{"formula": "magnesium zirconium arsenide (MgZrAs2)", "sg": "R-3m, no. 166", "xc": "GGA-PBEsol", "volume of the conventional unit cell (hexagonal axes, Z = 3) [Å³]": 243.4}
{"formula": "MgRhF6", "sg": "R-3", "xc": "HISS", "conventional cell volume (hexagonal axes, Z = 3) [Å³]": 310.7}
{"formula": "titanium chromium ruthenium nitride (Ti2CrRuN4)", "sg": "P3m1, no. 156", "xc": "GGA-PBEsol", "cell volume (Z = 1) [Å³]": 72.63}
{"formula": "rhodium monotelluride (RhTe)", "sg": "P-3m1, no. 164", "xc": "r2SCAN+D4", "unit cell volume [Å³]": 295.3, "number of formula units Z": 6}